Zn5In4As4Te5 (space group Imm2) was studied in G0W0 from r²SCAN (with r²SCAN's spin-orbit coupling added), where its theoretical Eg^dir (G0W0+SOC) equals 1.23 eV and its theoretical minimum direct gap minus fundamental gap from G0W0 with spin-orbit coupling equals 0.00 eV. orthorhombic perovskite calcium hafnate was studied in G0W0 from r²SCAN (with r²SCAN's spin-orbit coupling added), where its theoretical Eg^dir (G0W0+SOC) equals 6.81 eV and its theoretical minimum direct gap minus fundamental gap from G0W0 with spin-orbit coupling equals 0.00 eV. Within G0W0 from r²SCAN (with r²SCAN's spin-orbit coupling added), scheelite-type barium tungstate is found to have a theoretical Eg^dir (G0W0+SOC) of 7.36 eV and a theoretical minimum direct gap minus fundamental gap from G0W0 with spin-orbit coupling of 0.08 eV. Within G0W0 from r²SCAN (with r²SCAN's spin-orbit coupling added), BaAgTeF (space group P4/nmm) is found to have a theoretical Eg^dir (G0W0+SOC) of 2.61 eV and a theoretical minimum direct gap minus fundamental gap from G0W0 with spin-orbit coupling of 0.00 eV. Within G0W0 from r²SCAN (with r²SCAN's spin-orbit coupling added), Sn2SeS (space group Pmc21) is found to have a theoretical Eg^dir (G0W0+SOC) of 1.54 eV and a theoretical minimum direct gap minus fundamental gap from G0W0 with spin-orbit coupling of 0.45 eV. Within G0W0 from r²SCAN (with r²SCAN's spin-orbit coupling added), Sn6SiO8 (space group P63mc) is found to have a theoretical Eg^dir (G0W0+SOC) of 3.23 eV and a theoretical minimum direct gap minus fundamental gap from G0W0 with spin-orbit coupling of 0.04 eV. NaBi4Mg2O4F9 (space group C2/c) was studied in G0W0 from r²SCAN (with r²SCAN's spin-orbit coupling added), where its theoretical Eg^dir (G0W0+SOC) equals 4.78 eV and its theoretical minimum direct gap minus fundamental gap from G0W0 with spin-orbit coupling equals 0.01 eV. Within G0W0 from r²SCAN, ScAlCO (space group P6_3mc) is found to have a theoretical Eg^dir (G0W0+SOC) of 3.76 eV and a theoretical minimum direct gap minus fundamental gap from G0W0 with spin-orbit coupling of 1.19 eV.